Calculated properties

r²SCAN run on Pd3ScSn in Cmcm, no. 63 finished: interband ε2 (0.5 eV) = 41, interband ε2 (0.75 eV) = 22, interband ε2 (1 eV) = 25, interband ε2 (1.25 eV) = 19, interband ε2 (1.5 eV) = 13, interband ε2 (2 eV) = 14
r²SCAN run on AuBi8Ni3 in R-3, no. 148 finished: mean Bader basin volume (Ni) = 15.3 Å³, mean Bader basin volume (Au) = 25.2 Å³, mean Bader basin volume (Bi) = 27.8 Å³
r²SCAN run on monazite-type yttrium phosphate finished: density = 4.49 g/cm³, energy above competing phases = 37 meV/atom, cohesive energy = 6.39 eV/atom [experiment: YPO4 (I41/amd): density 4.31 g/cm³]
r²SCAN run on Cs3O8Os2Rb in P-3m1, no. 164 finished: electron mass (in the ab plane) = 12 m_e, electron mass (along c) = 42 m_e